First-principles data

Q: What does GGA-PBEsol give for orthorhombic sodium lithium aluminum oxide NaLiAl$_{2}$O$_{4}$ (C222$_{1}$)?
A: The unit cell volume is 370.6 Å³ and the number of formula units Z is 4.

Q: What does MS-PBEl give for FeZn (P4/mmm)?
A: The cell volume (Z = 1) is 24.76 Å³.

Task: estimate the HSE06+D3 result for hexagonal Te$_{2}$Se (P6$_{3}$mc).
Answer: unit cell volume 179.0 Å³ and number of formula units Z 2

Q: What does GGA-PBE give for cubic LaAlO$_{3}$ (Pm$\bar{3}$m)?
A: The volume of the conventional unit cell (5 atoms) is 55.28 Å³.

Q: What does r2SCAN+rVV10 give for orthorhombic magnesium cadmium sulfide Mg$_{2}$CdS$_{3}$ (Fdd2)?
A: The volume of the conventional unit cell (96 atoms) is 2236 Å³ and the volume per atom is 23.29 Å³.

Task: estimate the PET-MAD-S 1.6 (machine-learned potential) result for tetragonal CuIn$_{3}$P$_{2}$Te$_{2}$ (P$\bar{4}$m2).
Answer: unit cell volume (Z = 1) 223.0 Å³ and volume per atom 27.87 Å³

Task: estimate the r²SCAN result for tetragonal copper gallium sulfide CuGa$_{5}$S$_{4}$ (I$\bar{4}$).
Answer: unit cell volume 413.2 Å³ and number of formula units Z 2

Q: What does r2SCAN0 give for tetragonal FeTe?
A: The volume of the unit cell (4 atoms) is 119.2 Å³.

Task: estimate the vdW-DF3-opt2 result for OsOCl2 (Immm).
Answer: unit cell volume 145.8 Å³, number of formula units Z 2 and volume per atom 18.23 Å³

Task: estimate the PET-MAD-S 1.6 (machine-learned potential) result for cubic sodium lithium gallium fluoride Na$_{2}$LiGaF$_{6}$ (Fm$\bar{3}$m).
Answer: cell volume V 447.7 Å³ and number of atoms in the cell 40

Task: estimate the r²SCAN result for Rh4Sn3As (Pm).
Answer: volume of the unit cell 142.7 Å³ and number of atoms in the cell 8

Q: What does HSEsol+SOC give for tetragonal MgHf$_{2}$Zn intermetallic (P4mm)?
A: The conventional cell volume is 79.10 Å³ and the number of formula units Z is 1.

Task: estimate the r²SCAN result for orthorhombic LiGeB$_{6}$ (Cmce).
Answer: cell volume V (Z = 8) 579.2 Å³ and volume per atom 9.050 Å³

Q: What does r2SCAN+rVV10 give for monoclinic CsGe$_{2}$SiP$_{3}$ (C2/m)?
A: The volume of the conventional unit cell is 706.2 Å³ and the number of formula units Z is 4.

Q: What does GGA-PBE give for CuAu-ordered AgInS$_{2}$ (remark: doubtful: it relaxed to a cell whose proportions differ from the given one's by over 8%)?
A: The cell volume V (Z = 1) is 100.7 Å³.

Q: What does r²SCAN give for rhombohedral KB$_{2}$TaO$_{6}$ (R$\bar{3}$)?
A: The volume of the unit cell (hexagonal axes, Z = 3) is 375.9 Å³ and the volume per atom is 12.53 Å³.

Task: estimate the GGA-PBE result for rhombohedral lithium niobium sulfide LiNbS$_{3}$ (R3c).
Answer: unit cell volume (hexagonal axes) 588.6 Å³ and number of formula units Z 6

Task: estimate the r²SCAN result for La3IrPt (R3).
Answer: unit cell volume (hexagonal axes, Z = 9) 1232 Å³ and volume per atom 27.38 Å³

Task: estimate the r²SCAN result for tetragonal CaGa$_{2}$Al$_{2}$ intermetallic (I4/mmm).
Answer: cell volume 197.0 Å³, number of atoms in the cell 10 and volume per atom 19.70 Å³

Q: What does r²SCAN give for trigonal In$_{2}$Ga$_{2}$NSb$_{3}$ (P3m1)?
A: The unit cell volume (Z = 1) is 214.0 Å³.

Task: estimate the HSEsol result for GaSb-I.
Answer: volume of the conventional unit cell 224.6 Å³ and number of atoms in the cell 8

Task: estimate the revPBE+D3 result for LiCa3OsO6 (R-3c).
Answer: unit cell volume (hexagonal axes) 790.0 Å³ and number of formula units Z 6

Q: What does PET-MAD-S 1.6 (machine-learned potential) give for orthorhombic CaLaAuSSe$_{2}$ (Cmcm)?
A: The cell volume V (24 atoms) is 602.8 Å³ and the volume per atom is 25.12 Å³.

Q: What does r2SCAN+rVV10 give for triclinic PbYBiZrO$_{6}$ (P$\bar{1}$)?
A: The volume of the unit cell is 308.8 Å³ and the number of atoms in the cell is 20.